La2PtAs (space group Cmcm, #63) / r2SCAN+rVV10 / first-neighbor distance r(La–As) 3.00 Å / minimum Pt–Pt interatomic distance 3.03 Å
MoMnGaN (space group P-3m1) / DFT (r2SCAN) / first-neighbor distance r(Mn–N) 2.01 Å / first-neighbor distance r(Mo–N) 2.16 Å / first-neighbor distance r(Mn–Ga) 2.69 Å
LaZnGa (space group P63/mmc, #194) / DFT (r2SCAN) / first-neighbor distance r(Zn–Ga) 2.59 Å / first-neighbor distance r(La–Zn) 3.28 Å
Pt3Ge2 (space group Pnma, #62) / DFT (r2SCAN) / first-neighbor distance r(Pt–Ge) 2.55 Å
Pb2HgO2(SO4) (space group C2) / DFT (r2SCAN) / first-neighbor distance r(S–O) 1.48 Å / first-neighbor distance r(Hg–O) 2.01 Å / first-neighbor distance r(Pb–O) 2.29 Å
ScRuGa5 (space group P4/mmm) / DFT (r2SCAN) / first-neighbor distance r(Ru–Ga) 2.50 Å / minimum Ga–Ga interatomic distance 2.71 Å / first-neighbor distance r(Sc–Ga) 2.89 Å
Cu3ReCl2F6 (space group C2/m, #12) / r2SCAN+rVV10 / first-neighbor distance r(Re–F) 1.92 Å / first-neighbor distance r(Cu–F) 2.02 Å / first-neighbor distance r(Cu–Cl) 2.15 Å
K2ThSnTe4 (space group P2/m, #10) / r2SCAN+rVV10 / first-neighbor distance r(Th–Te) 3.11 Å / first-neighbor distance r(Sn–Te) 3.19 Å / first-neighbor distance r(K–Te) 3.48 Å
YSbAt6 (space group C2, #5) / r2SCAN+rVV10 / first-neighbor distance r(Sb–At) 3.11 Å / first-neighbor distance r(Y–At) 3.11 Å
Cs3Sc2NpS6 (space group C2/m, #12) / r2SCAN+rVV10 / first-neighbor distance r(Sc–S) 2.64 Å / first-neighbor distance r(Np–S) 2.80 Å / first-neighbor distance r(Cs–S) 3.36 Å
TaNi14Sn (space group P4/mmm, #123) / DFT (r2SCAN) / minimum Ni–Ni interatomic distance 2.44 Å / first-neighbor distance r(Ni–Sn) 2.54 Å / first-neighbor distance r(Ta–Ni) 2.54 Å
LaAgIn2 (space group Cmcm, #63) / DFT (r2SCAN) / first-neighbor distance r(Ag–In) 2.71 Å / first-neighbor distance r(La–Ag) 3.41 Å